compound	symmetry	system	method	remark	result	observed
HgGeS	P3m1, trigonal	-	r²SCAN+rVV10	-	lattice constant a 3.437 Å; lattice constant c 7.330 Å; density 6.758 g/cm³; mean distance to the nearest neighbour 2.747 Å; shortest distance from Ge to its first shell of neighbours 2.402 Å; longest distance from Ge to its first shell of neighbours 2.402 Å	-
BaAlSiH(10$\bar{1}$0) surface	P3m1, trigonal	terminated by Ba over Si, from the bulk band edges	DFT (r2SCAN)	-	surface ionization energy 2.03 eV	-
AgHgSbSe$_2$	P2$_1$/m, monoclinic	-	r²SCAN+rVV10	-	density 6.87 g/cm³	-
1:2 ordered perovskite barium cobalt niobate	-	-	r²SCAN+U	-	rms displacement along one axis at 0 K (Ba) 0.036 Å; rms displacement along one axis at 0 K (Co) 0.040 Å; rms displacement along one axis at 0 K (Nb) 0.031 Å; rms displacement along one axis at 0 K (O) 0.059 Å	-
Cu2WO5	C2/m	-	DFT (r2SCAN)	-	vibrational free energy (50 K) 65 meV/atom; vibrational free energy (100 K) 62 meV/atom; vibrational free energy (200 K) 50 meV/atom; vibrational free energy (298 K) 30 meV/atom; vibrational free energy (600 K) -69 meV/atom; vibrational free energy (1000 K) -254 meV/atom	-
hexagonal AuSn (10$\bar{1}$0)/cubic ZnAl$_2$O$_4$ (100) interface	-	-	r²SCAN+rVV10	-	shortest distance across 2.13 Å; interface dipole -1.11 eV	-
LaPd$_3$Pt$_2$	P6/mmm, hexagonal	-	DFT (r2SCAN)	-	formation energy -0.67 eV per atom	-
Ti$_4$RuAg	P4/mmm, tetragonal	-	HSE03	-	calculated band gap 0.00 eV	-
gold diantimonide	Fm$\bar{3}$m, cubic	at the lattice parameters of AuAl$_2$	DFT (LDA)	-	calculated band gap 0.00 eV	unstrained AuSb2 (Pa-3): band gap = 0 eV (a metal, no gap)
Nb4WMn5	P4/mmm	-	DFT (r2SCAN)	-	unscreened plasma energy of free electrons 4.54 eV; least unscreened plasma energy over polarisations 3.85 eV; lowest plasmon 11.25 eV; sunlight absorbed by an opaque piece 40 %; daylight through a 10 nm film 10 %; width of hyperbolic range 0.00 eV	-
La2C	Fd-3m	-	DFT (r2SCAN)	-	electrons outside the atoms per formula unit 0.09	-
Na$_2$BeS$_2$	Ibam, orthorhombic	-	r²SCAN + spin-orbit coupling	-	r2SCAN gap with the coupling 4.25 eV	-
Ge2SbTe4	C2/m	-	r²SCAN+rVV10	-	interband ε2 (0.5 eV) 16; interband ε2 (0.75 eV) 12; interband ε2 (1 eV) 17; interband ε2 (1.25 eV) 23; interband ε2 (1.5 eV) 27; interband ε2 (2 eV) 30	-
La$_2$Co$_3$	Fdd2, orthorhombic	-	r²SCAN + spin-orbit coupling	-	spin magnetisation 0.35 T	-
trilithium phosphide	P6$_3$/mmc, hexagonal	-	r²SCAN+rVV10	-	shear modulus 37 GPa; Young's modulus 86 GPa	-
In$_4$Ga$_2$P$_3$As$_3$	P$\bar{4}$m2, tetragonal	-	SG4	-	lowest optical phonon at the zone centre (negative if imaginary) 38.91 cm⁻¹	-
Co$_3$Sb(PO$_4$)$_4$	Pm, monoclinic	-	r²SCAN+U shifted to the HSE06 gap	-	refractive index at long wavelengths 1.85; electronic permittivity 3.43; refractive index at 589 nm 1.82; birefringence at long wavelengths 0.092; birefringence at 589 nm 0.160; onset of direct absorption at 1 per μm 1.94 eV	-
SiOF$_2$	Pnna, orthorhombic	n-type carriers	HSE06 + spin-orbit coupling	-	Seebeck coefficient at 600 K (doping 1e+18 per cm³) -519 μV/K; Seebeck coefficient at 600 K (doping 1e+19 per cm³) -323 μV/K; Seebeck coefficient at 600 K (doping 1e+20 per cm³) -146 μV/K	-
CsV(SO4)2	P-3	-	r²SCAN+U and HSE06	-	highest polar longitudinal frequency 1273 cm-1	-
Li$_2$LaAlH$_8$	P$\bar{1}$, triclinic	-	DFT (r2SCAN)	-	energy above hull 55 meV/atom; cohesive energy 2.83 eV/atom; density 2.69 g/cm³	-
CaAu2Si2	I4/mmm	(100) surface, 12.9 Å film	hybrid DFT (HSE06)	-	work function 4.37 eV	-
K$_3$PdF$_6$	P2$_1$/c, monoclinic	-	DFT (r2SCAN)	-	other spins edge below the valence band top 1.21 eV; other spins edge above the conduction band bottom 0.54 eV	-
ZnGaAlTe2Se2	P1	-	r²SCAN+rVV10 and r²SCAN	signs depend on the cell's orientation	piezoelectric strain coefficient (d31) 0.2 pC/N; piezoelectric strain coefficient (d32) -0.3 pC/N; piezoelectric strain coefficient (d33) 0.1 pC/N; piezoelectric strain coefficient (d34) 0.3 pC/N; piezoelectric strain coefficient (d35) 0.6 pC/N; piezoelectric strain coefficient (d36) -2.3 pC/N	-
Ni3Zn	Pmmn	-	DFT (r2SCAN)	-	interband ε2 (0.5 eV) 72; interband ε2 (0.75 eV) 53; interband ε2 (1 eV) 46; interband ε2 (1.25 eV) 35; interband ε2 (1.5 eV) 28; interband ε2 (2 eV) 18	-
CoIr$_6$B$_3$	P2$_1$/m, monoclinic	-	DFT (r2SCAN)	-	mean Bader charge (Co) 0.48 e; mean Bader charge (Ir) -0.25 e; mean Bader charge (B) 0.35 e	-
CsTlSe$_4$	Cm, monoclinic	-	r²SCAN shifted to the HSE06 gap + spin-orbit coupling	-	refractive index at 589 nm (along b) 1.66; refractive index at 589 nm (perpendicular to the ab plane) 3.01; refractive index at 589 nm (along a) 4.41	-
Cr4Ni15Zn	P4/mmm	-	DFT (r2SCAN)	-	mean Bader basin volume (Cr) 9.7 Å³; mean Bader basin volume (Ni) 11.4 Å³; mean Bader basin volume (Zn) 10.4 Å³	-
HfSnO$_4$	Cmmm, orthorhombic	-	DFT (r2SCAN)	-	rms displacement along one axis at 298 K (Hf) 0.058 Å; rms displacement along one axis at 298 K (Sn) 0.054 Å; rms displacement along one axis at 298 K (O) 0.073 Å	-
Ti$_3$Cu$_4$In	P4/mmm, tetragonal	Zn-for-In substitution, on 1 of 4 sublattice sites	DFT (r2SCAN)	-	density of states within about 0.4 eV of the Fermi level 0.652 states/eV per atom; spin polarisation near the Fermi level 12.77 %; net spin moment of the cell 9.549 μB; largest spin moment on one atom 0.973 μB	-
LaYAu$_2$	P4/mmm, tetragonal	-	DFT (r2SCAN)	-	formation energy -0.88 eV per atom	-
PtCrRhO$_6$	P$\bar{3}$1c, trigonal	-	hybrid DFT (HSE06)	-	calculated band gap 0.00 eV	-
amorphous La39Al31Hf30 oxide	-	-	r²SCAN+rVV10	a learned potential made the glass	density 6.474 g/cm³; Young's modulus 111.989 GPa; mean coordination of the cations 5.960; mean bond length 2.217 Å; formation energy -3.612 eV/atom	-